DFT results

When Tb replacing Mg (Tb_{Mg}) in magnesium chromate (space group Cmcm, orthorhombic) (Δμ from equilibrium with the host's decomposition products) is calculated with r²SCAN with HSE06 band edges (remark: further charges may be stable), the formation energy (charge +1, Fermi level at VBM) is -1.68 eV and the formation energy (charge 0, Fermi level at VBM) is 0.82 eV.

When Ta3Ti3N4 (space group P4mm) (on the lattice of Ta3W3N4) is calculated with HSE06, the calculated band gap is 0.00 eV.

When InPO4 (space group I41/amd) is calculated with r2SCAN, the calculated band gap is 3.98 eV. Experimentally, InPO4 (orthorhombic, Cmcm) has a band gap of 4.5 eV.

When InGa3Al4As8 (space group C2, monoclinic) (at p = 4.5 GPa) is calculated with PBEsol, the harmonic average of the effective mass of holes over crystal directions is 0.183 m0.

We ran r2SCAN on Er2Y5Pd2Te2 (space group Imm2) and found that its r.m.s. amplitude of vibration of palladium parallel to the a axis at 298 K is 0.092 angstrom, its rms displacement of Pd along the b axis at 298 K is 0.111 angstrom, its u_rms of Pd along c at 298 K is 0.150 angstrom, its r.m.s. amplitude of vibration of tellurium parallel to the a axis at 298 K is 0.090 angstrom, its rms displacement of Te along the b axis at 298 K is 0.087 angstrom and its u_rms of Te along c at 298 K is 0.095 angstrom.

When CsAgPtF6 (space group P312, trigonal) is calculated with r2SCAN, the atomic volume is 21.2 Å³/atom.

We ran r²SCAN with hybrid band edges on a-Hf2Lu2O7/GaN (remark: a learned potential made the glass) and found that its ΔEv (barrier for holes) is 1.087 eV.

When Cu2ZrTeSeS (space group C2/m, monoclinic) is calculated with r2SCAN, the average Bader volume of Cu is 14.1 Å³, the average Bader volume of Zr is 13.9 Å³, the average Bader volume of Te is 33.9 Å³, the average Bader volume of Se is 27.1 Å³ and the average Bader volume of S is 26.3 Å³.

When Hf5Ge3 on InGaP2(001) is calculated with r2SCAN, the interface energy E_int is -0.02 J m-2.

When SrCaZn2 (space group Fm-3m, cubic) is calculated with r2SCAN, the atomic volume is 26.9 Å³/atom.

When Zr4RuIr3 (space group I4/mmm) is calculated with r2SCAN, the free-carrier plasma energy without interband screening is 4.36 eV, the lowest plasmon excitation energy is 13.37 eV, the negative of the ratio of the real to the imaginary part of the permittivity at 633 nm is 0.11, the absorptance averaged over the solar spectrum in the opaque limit is 40 %, the light transmittance τv of a 10 nm layer is 27 % and the width of the hyperbolic frequency range is 0.00 eV.

We ran HSE06+D3 on a sheet of ZrTeSe4 (space group C2/m) (2 layers) and found that its cleaving energy is 0.24 J m-2.

When MnPd4Al (space group Cmmm) is calculated with r2SCAN, the electric field gradient (EFG) Vzz at manganese nuclei is -0.31 ×10²¹ V/m², the EFG asymmetry parameter η at the Mn site is 0.75, the Mn NQCC (absolute value) is 2.51 MHz, the highest NQR transition frequency for Mn is 0.692 MHz, the electric field gradient (EFG) Vzz at aluminum nuclei is -0.14 ×10²¹ V/m² and the EFG asymmetry parameter η at the Al site is 0.41.

When (PCl4)(ICl2) (space group P-42_1m, tetragonal) is calculated with r²SCAN+rVV10, the E_hull is 0.0 meV atom⁻¹, the crystal binding energy relative to isolated atoms is 2.32 eV/atom, the ρ_calc is 2.56 g/cm^3 and the formation enthalpy with spin-orbit coupling is -0.711 eV/atom. In the lab, it shows a density of 2.53 g/cm³ (tetragonal, single crystal, X-ray density from lattice constants, X-ray diffraction).

When PbHg3S4 (space group I-42m) is calculated with PBEsol, the lowest zone-center optical phonon frequency (negative if imaginary) is 19.50 cm^-1, the mean high-frequency relative permittivity is 8.780 and the directionally averaged long-wavelength refractive index is 2.963.

When the (11-20) surface of CaAg2S2 (space group P-3m1, trigonal) (10.3 Å thick layer) is calculated with LDA+SOC, the surface energy is 0.80 J m-2.

When AuInSTe (space group Cc, monoclinic) is calculated with MACE-MPA-0 (machine-learned potential), the lowest zone-center optical phonon frequency (negative if imaginary) is 18.40 cm^-1.

When CsK2FeH6 (space group I4/mmm, tetragonal) is calculated with r2SCAN, the E_hull is 33 meV atom⁻¹, the crystal binding energy relative to isolated atoms is 2.28 eV/atom and the ρ_calc is 2.97 g/cm^3.

We ran r²SCAN+rVV10 on K6Na3AlSb4 (space group P6_3/mmc, hexagonal) and found that its E_hull is 0.0 meV atom⁻¹, its crystal binding energy relative to isolated atoms is 2.31 eV/atom, its ρ_calc is 2.93 g/cm^3 and its formation enthalpy with spin-orbit coupling is -0.601 eV/atom.

We ran r²SCAN+U on DyMnO3 (space group Pnma) and found that its hole effective mass along the b axis is 1.9 m0, its hole effective mass along [100] is 2.6 m0 and its hole mass parallel to the c-axis is 4.5 m0.

We ran PBEsol on Ta2V2NbCr7Mo4 (space group I-42m, tetragonal) and found that its enthalpy of formation is 0.04 eV/atom.

When electrons in orthorhombic perovskite calcium titanate is calculated with r²SCAN with spin–orbit coupling, the maximum S²σ/τ at 300 K is 32 ×10¹⁰ W/(m K² s), the maximum S²σ/τ at 600 K is 71 ×10¹⁰ W/(m K² s) and the maximum S²σ/τ at 900 K is 100 ×10¹⁰ W/(m K² s).

When DySBr (space group Pmmn, orthorhombic) (at T = 600 K) is calculated with r²SCAN+rVV10, the frequency at 50% cumulative lattice thermal conductivity for 100 nm grains is 57 cm^-1 and the frequency at 90% cumulative lattice thermal conductivity for 100 nm grains is 230 cm^-1.

We ran r2SCAN on LaCuSb (space group P6_3/mmc, hexagonal) and found that its stiffness coefficient c11 is 132 GPa, its stiffness coefficient c12 is 37.6 GPa, its stiffness coefficient c13 is 49.9 GPa, its stiffness coefficient c33 is 103 GPa and its stiffness coefficient c44 is 54.5 GPa.